According to r2SCAN, Cu3Co3O8 (No. 20) has a density of 6.15 g/cm³, an energy above competing phases of 41 meV/atom and a cohesive energy of 4.49 eV/atom.

At the r2SCAN level, Na4NiO4 (P-421c) shows a density of 3.11 g/cm³, an energy above competing phases of 71 meV/atom, a cohesive energy of 3.56 eV/atom and a states at Fermi level of 0.23 per eV per atom.

According to r2SCAN, TiCuAl (Amm2) has a density of 5.28 g/cm³, an energy above competing phases of 46 meV/atom, a cohesive energy of 4.40 eV/atom and a states at Fermi level of 0.38 per eV per atom.

According to r²SCAN+rVV10, K4NaAs2 (R-3m) has a density of 2.38 g/cm³, an energy above competing phases of 44 meV/atom and a cohesive energy of 2.04 eV/atom.

At the r2SCAN level, Y3Ni2BC4 (I4mm) (no spin) shows a density of 5.74 g/cm³, a cohesive energy of 6.25 eV/atom and a states at Fermi level of 0.217 per eV per atom.

At the r2SCAN level, ThAu2Ge2 (No. 139) shows a density of 12.54 g/cm³, a cohesive energy of 4.58 eV/atom and a states at Fermi level of 0.31 per eV per atom.

When SnO2 (tetragonal, P42/mnm) is measured, the density is 6950 kg/m³ (293 K). At the PBEsol level, anatase-type tin dioxide shows a density of 6.050 g/cm³, a mean distance to the nearest neighbour of 2.065 Å, a lattice constant a of 4.015 Å, a lattice constant c of 10.26 Å and a mean distance from the Sn site to its 6 nearest neighbours of 2.071 Å.

As measured, SrO (Fm-3m) has a cohesive energy of 5.2 eV per atom (atomization enthalpy at 298 K, from measured heats, thermochemical cycle). As measured, SrO (rock-salt, Fm-3m) has a density of 5.1 g/cm³. At the r2SCAN level, SrO (strontium oxide) (No. 194) shows a density of 5.09 g/cm³, an energy above competing phases of 91 meV/atom and a cohesive energy of 5.20 eV/atom.

According to r2SCAN, Na2RuOsO6 (No. 14) has a density of 6.72 g/cm³, an energy above competing phases of 11 meV/atom, a cohesive energy of 4.76 eV/atom and a states at Fermi level of 0.01 per eV per atom.

According to r2SCAN, Rb5AuSn4 (No. 2) has a density of 4.14 g/cm³, an energy above competing phases of 33 meV/atom and a cohesive energy of 2.35 eV/atom.

At the PBEsol level, PdPb (No. 194) shows a density of 12.12 g/cm³ and a states at Fermi level of 0.51 per eV per atom.

At the PBE level, Ru2B (No. 58) shows a density of 9.93 g/cm³, an energy above competing phases of 215 meV/atom, a cohesive energy of 6.59 eV/atom and a states at Fermi level of 0.99 per eV per atom.